Calculated properties

Experimentally, unstrained TiO2 (anatase, I41/amd) has a smallest direct gap of 3.5 eV. According to B3PW91, baddeleyite-type TiO2 in P21/c, monoclinic (-1.5% biaxial strain in the (001) plane) has a calculated minimum vertical band gap of 4.189 eV.
According to r2SCAN, ScPd6Zn5 in Cmmm (remark: metallic, and in good metals electrons carry most of the heat) has a bulk-to-shear modulus ratio of 2.81, a speed of sound (longitudinal) of 4.82 km s⁻¹, a speed of sound (transverse waves) of 2.36 km s⁻¹, a Debye sound velocity vD of 2.66 km s⁻¹, a θ_Debye of 324 K and a minimum lattice contribution to the thermal conductivity of 0.89 W/m·K.
At the HSE06 level, Ca3In2O6 in Pmc21, orthorhombic shows a calculated E_gap of 3.8 eV.
According to r²SCAN+rVV10, amorphous silicon zirconium oxide (Si0.92Zr0.08O2) (remark: a learned potential made the glass) has a ρ of 2.435 g cm⁻³, a Young's modulus of 65.605 GPa, a ⟨CN_cation⟩ of 4.070, a mean nearest-neighbour bond distance of 1.655 Å and a formation energy of -3.012 eV per atom.
At the r²SCAN with HSE06 band edges level, Ba on Sb's site in BaSbO2Cl in Cmcm (remark: further charges may be stable) shows an E(0/-1) - E_VBM of 1.33 eV and an E_CBM - E(0/-1) of 2.65 eV.
At the r2SCAN level, Cr3Zn2N in P4132, cubic shows a d ln μ/d ln V of the magnetic moment μ of 1.07 and a modulus of hydrostatic compression of 129 GPa.
At the r2SCAN level, Ca2LaTaO6 in Pc (remark: signs depend on the cell's orientation) shows an electro-optic coefficient r33 of -1.40 pm/V, an electro-optic coefficient r62 of 1.29 pm/V, an electro-optic coefficient r21 of 0.50 pm/V and an electro-optic coefficient r53 of 0.06 pm/V.
In the lab, undoped SiO2 (phase not stated) shows a band gap of 9.0 eV (indirect). According to PBEsol, a neutral Si vacancy (site 2 of 2) in JBW-type SiO2 (36-atom cell) has a calculated maximum gap around the Fermi energy of 4.110 eV and a calculated E_LUMO − E_HOMO of 0.165 eV.